FePt₆Ag in P4/mmm, No. 123 by r2SCAN meta-GGA => worst-axis resistivity scaling figure of merit ρ0 × λ 9.87 ×10⁻¹⁶ Ω m², spin polarization P of the electric current 23 %
YSc₂Cu in Cmcm, No. 63 by r2SCAN meta-GGA => worst-axis resistivity scaling figure of merit ρ0 × λ 57.1 ×10⁻¹⁶ Ω m²
BaAgGa in C2/m, No. 12 by r2SCAN meta-GGA => worst-axis resistivity scaling figure of merit ρ0 × λ 56.1 ×10⁻¹⁶ Ω m²
YIrIn₅ in P4/mmm, No. 123 by r2SCAN meta-GGA => worst-axis resistivity scaling figure of merit ρ0 × λ 27.4 ×10⁻¹⁶ Ω m²
Zr4InGaN2 in P-6m2 by r2SCAN meta-GGA => worst-axis resistivity scaling figure of merit ρ0 × λ 79.8 ×10⁻¹⁶ Ω m²
Ca6Rh2Ag in Immm by r2SCAN meta-GGA => worst-axis resistivity scaling figure of merit ρ0 × λ 35.5 ×10⁻¹⁶ Ω m², spin polarization P of the electric current 12 %
Ti₂AgGa in P4/mmm, No. 123 by r2SCAN meta-GGA => worst-axis resistivity scaling figure of merit ρ0 × λ 20.5 ×10⁻¹⁶ Ω m²
CaFeAl₁₁ in C2/m, No. 12 by r2SCAN meta-GGA => worst-axis resistivity scaling figure of merit ρ0 × λ 27.3 ×10⁻¹⁶ Ω m²
CaLa₃S₄ in Cmmm, No. 65 by r2SCAN meta-GGA => worst-axis resistivity scaling figure of merit ρ0 × λ 20.6 ×10⁻¹⁶ Ω m²
Ag5Cu3F12 in P-62m by r²SCAN+U => worst-axis resistivity scaling figure of merit ρ0 × λ 416 ×10⁻¹⁶ Ω m², spin polarization P of the electric current -99 %
NiPt₆Sb in Fmmm, No. 69 by r2SCAN meta-GGA => worst-axis resistivity scaling figure of merit ρ0 × λ 14.0 ×10⁻¹⁶ Ω m², spin polarization P of the electric current 34 %
LaCoIn₂ in Cmcm, No. 63 by r2SCAN meta-GGA => worst-axis resistivity scaling figure of merit ρ0 × λ 27.7 ×10⁻¹⁶ Ω m²
Ti2Rh5Ir in Amm2 by r2SCAN meta-GGA => worst-axis resistivity scaling figure of merit ρ0 × λ 10.0 ×10⁻¹⁶ Ω m²
MgPd₂ in C2/m, No. 12 by r2SCAN meta-GGA => worst-axis resistivity scaling figure of merit ρ0 × λ 16.0 ×10⁻¹⁶ Ω m²
CaY₄S₆ in Cmcm, No. 63 by r2SCAN meta-GGA => worst-axis resistivity scaling figure of merit ρ0 × λ 385 ×10⁻¹⁶ Ω m²
AgNbS₂ in P6₃/mmc, No. 194 by r2SCAN meta-GGA => worst-axis resistivity scaling figure of merit ρ0 × λ 256 ×10⁻¹⁶ Ω m²